{"compound": "MoPd2Au2", "space_group": "P-3m1, #164", "method": "DFT-PBEsol", "mean density of states in a window of roughly ±0.2 eV centred on E_F [states/eV per atom]": 0.801, "polycrystalline shear modulus in the Voigt-Reuss-Hill approximation [GPa]": 38.84, "E_Hill [GPa]": 109.3, "elastic stiffness c11 [GPa]": 277.8, "elastic stiffness c12 [GPa]": 219.6, "elastic stiffness c13 [GPa]": 127.0}
{"compound": "CsGaTe2", "space_group": "Ama2, #40", "system": "+0.75% shear, axes [100] and [001]", "method": "hybrid DFT (HSE06)", "mean nearest-neighbour (NN) spacing [Å]": 2.947, "distance from gallium to the closest atom in its first coordination shell [Å]": 2.625, "maximum first-shell bond length around gallium [Å]": 2.646}